DFT results

Pb2BiTaO6 (Pmm2) was studied in rev-vdW-DF2, where its unit cell volume equals 169.6 Å³ and its number of formula units Z equals 1. BaGa3Cd (I4mm) was studied in PET-OMAD-S (machine-learned potential), where its unit cell volume (Z = 2) equals 232.0 Å³ and its volume per atom equals 23.20 Å³. Within DFT-r2SCAN, RhSn2 (I4/mcm) is found to have a unit cell volume (12 atoms) of 236.6 Å³ and a volume per atom of 19.72 Å³. Na2AgRhBr6 (R3) was studied in r2SCAN+rVV10, where its unit cell volume (hexagonal axes, Z = 3) equals 776.4 Å³. Rb2LiBi (Cmcm) was studied in MACE-MPA-0 (machine-learned potential), where its unit cell volume equals 670.3 Å³ and its number of atoms in the cell equals 16. rock-salt KCl (Fm-3m) was studied in DFT-PBE, where its unit cell volume (Z = 4) equals 259.4 Å³. Within DFT-PBE, CePa3 (Pm-3m) is found to have a unit cell volume (Z = 1) of 101.8 Å³. Within DFT-r2SCAN, TiCuZn2 (P4/mmm) is found to have a unit cell volume (4 atoms) of 55.60 Å³. Within DFT-r2SCAN, Ti3ZnO (P63/mmc) is found to have a unit cell volume of 136.0 Å³ and a number of atoms in the cell of 10. Within rVV10, Si3GeS4 (Cm) is found to have a unit cell volume (16 atoms) of 367.3 Å³ and a volume per atom of 22.96 Å³. Within DFT-PBEsol, TiNiSi (F-43m) is found to have a unit cell volume (12 atoms) of 167.9 Å³. CsMgAuSe2 (Cmme) was studied in MACE-MPA-0 (machine-learned potential), where its unit cell volume (Z = 4) equals 639.5 Å³. Mn2FeGe (F-43m) was studied in PET-OMat-S (machine-learned potential), where its unit cell volume equals 185.9 Å³ and its number of formula units Z equals 4. MoPt3NiSi7 (Pmm2) was studied in DFT-PBEsol, where its unit cell volume equals 185.3 Å³, its number of formula units Z equals 1 and its volume per atom equals 15.44 Å³. Mg4Pt2Ag3 (C2/m) was studied in DFT-r2SCAN, where its unit cell volume (Z = 2) equals 302.0 Å³. Ac4BiTe3 (I4/mmm) was studied in DFT-r2SCAN, where its unit cell volume equals 616.3 Å³, its number of atoms in the cell equals 16 and its volume per atom equals 38.52 Å³. Zr4N4AtI3 (Fmm2) was studied in rev-vdW-DF2, where its unit cell volume (Z = 4) equals 1179 Å³. MgZn4SeTe4 (R3m) was studied in DFT-HSE06, where its unit cell volume (hexagonal axes) equals 860.9 Å³, its number of formula units Z equals 3 and its volume per atom equals 28.70 Å³. IrSi (Pm-3m) was studied in SevenNet-l3i5 (machine-learned potential), where its unit cell volume (Z = 1) equals 27.15 Å³ and its volume per atom equals 13.58 Å³. Within LAK, ScNi2Al (P63/mmc) is found to have a unit cell volume of 119.4 Å³ and a number of formula units Z of 2. Within r2SCAN+rVV10, Au4NiGa (Cmmm) is found to have a unit cell volume of 187.3 Å³, a number of atoms in the cell of 12 and a volume per atom of 15.61 Å³. Hf2TaNbGe2 (P-4m2) was studied in MS1, where its unit cell volume equals 107.8 Å³ and its number of formula units Z equals 1. MoAg2 (Immm) was studied in DFT-r2SCAN, where its unit cell volume (6 atoms) equals 99.87 Å³ and its volume per atom equals 16.64 Å³. Within rev-vdW-DF2, Pb3GeSe6 (Pm) is found to have a unit cell volume (Z = 1) of 275.1 Å³. Cr2AuSe4 (Fd-3m) was studied in DFT (LDA), where its unit cell volume equals 1115 Å³, its number of atoms in the cell equals 56 and its volume per atom equals 19.91 Å³. L12 TaRh3 (Pm-3m) was studied in B3LYP, where its unit cell volume equals 59.44 Å³ and its number of atoms in the cell equals 4. Within DFT-PBEsol, V6PbGe (P-6m2) is found to have a unit cell volume of 115.4 Å³, a number of atoms in the cell of 8 and a volume per atom of 14.42 Å³. Within MACE-MPA-0 (machine-learned potential), Hg2Mn3Se4Te (Imm2) is found to have a unit cell volume (Z = 2) of 588.4 Å³. Within DFT-r2SCAN, LaMoO4F (C2/m) is found to have a unit cell volume of 520.8 Å³ and a number of formula units Z of 4. Sr2ZrTiO6 (P4mm) was studied in PET-MAD-S 1.6 (machine-learned potential), where its unit cell volume equals 132.2 Å³, its number of formula units Z equals 1 and its volume per atom equals 13.22 Å³. Within PET-OMAD-S (machine-learned potential), rock-salt RbI is found to have a unit cell volume (8 atoms) of 388.2 Å³ and a volume per atom of 48.52 Å³. Pt3S3Te2Se (Cm) was studied in r2SCAN+D3(BJ), where its unit cell volume equals 386.5 Å³, its number of formula units Z equals 2 and its volume per atom equals 21.47 Å³.